Si5C4Ge (space group #82) by HSE06 => unit-cell volume 239.4 Å³, number of atoms in the cell 20